Computed values

According to DFT-HSE06, ordered Ti₂Sn₀.₅Si₀.₅N [P6̄m2, hexagonal] has a bulk modulus B of 184 GPa.

At the MACE-MPA-0 (machine-learned potential) level, TiAlMo₁₂ [P2/m, monoclinic] shows a bulk modulus B of 269 GPa.